{"compound": "monoclinic Zn2VO3(PO4)", "space_group": "Cm, no. 8", "system": "electrons", "method": "r2SCAN + SOC", "remark": "The electrons are so heavy that they may hop rather than move in bands, which the calculation assumes", "absolute Seebeck coefficient S(T = 900 K) at doping level N = 1e+18 cm⁻³ [μV/K]": -836, "absolute Seebeck coefficient S(T = 900 K) at doping level N = 1e+19 cm⁻³ [μV/K]": -638, "absolute Seebeck coefficient S(T = 900 K) at doping level N = 1e+20 cm⁻³ [μV/K]": -439, "absolute Seebeck coefficient S(T = 900 K) at doping level N = 1e+21 cm⁻³ [μV/K]": -241}
{"compound": "monoclinic TiAlTa2O8", "space_group": "P2, no. 3", "method": "DFT (PBEsol)", "net spin moment [μB per atom]": 0.1}
{"compound": "SrBe2N2", "space_group": "I4/mcm", "system": "Be vacancy", "method": "r2SCAN with HSE06 band edges", "charge-state transition level (4+/3+) referenced to the VBM [eV]": 0.09, "charge-state transition level (4+/3+) under the CBM [eV]": 2.98, "charge-state transition level (0/−) referenced to the VBM [eV]": 1.44, "charge-state transition level (0/−) under the CBM [eV]": 1.62, "charge-state transition level (−/2−) referenced to the VBM [eV]": 1.81, "charge-state transition level (−/2−) under the CBM [eV]": 1.25}
{"compound": "tetragonal Co8Ir", "space_group": "I4/mmm, no. 139", "method": "r2SCAN meta-GGA", "DOS at EF with SOC [per eV per atom]": 0.72, "cohesive energy per atom with spin-orbit coupling (SOC) [eV per atom]": 4.81}
{"compound": "rhombohedral GaAl3P2Bi2", "space_group": "R3m, no. 160", "system": "-1.5% biaxial strain in the (0001) plane", "method": "r2SCAN meta-GGA", "remark": "without LO-TO splitting", "highest phonon wavenumber at q = 0 (without LO–TO splitting) [cm^-1]": 427}
{"compound": "tetragonal Au5InSi", "space_group": "P4/mmm, no. 123", "method": "r2SCAN meta-GGA", "avg. Im ε_inter for λ from 800 to 2500 nm": 25}
{"compound": "hexagonal Mg3Ni2PdIn3", "space_group": "P-62m, no. 189", "method": "r2SCAN meta-GGA", "minimum Mg–Pd interatomic distance [Å]": 2.64, "minimum Mg–Ni interatomic distance [Å]": 2.73, "minimum Ni–In interatomic distance [Å]": 2.82}
{"compound": "Ca2Pd2Si", "space_group": "Fdd2", "system": "Sc substituting for Ca, 1 in 12", "method": "HSE06 hybrid DFT", "substitutional energy [eV]": 0.4}